Q: What does r²SCAN give for Mg3ZnS4 in No. 215?
A: The magnetic moment per formula unit is 0.00 μB.

Task: estimate the r²SCAN result for Ti2MoIn in No. 123.
Answer: magnetic moment per formula unit 0.00 μB

Q: What does r²SCAN+rVV10 give for CaCdSiS4 in No. 40?
A: The magnetic moment per formula unit is 0.00 μB.

Q: What does r²SCAN+rVV10 give for Cd3BeSe4 in No. 215?
A: The magnetic moment per formula unit is 0.00 μB.

Q: What does rev-vdW-DF2 give for LaBiRuAlO6 in No. 146 (remark: another spin order may be lower)?
A: The magnetic moment per formula unit is 1.03 μB.

Task: estimate the r²SCAN+U result for CuBe4O5 in No. 131.
Answer: magnetic moment per formula unit 0.00 μB

Q: What does r²SCAN give for Zr3O3N2 in No. 36?
A: The magnetic moment per formula unit is 0.00 μB.

Task: estimate the r²SCAN result for Li4Cu2Fe2O7 in C2/c.
Answer: magnetic moment per formula unit 0.00 μB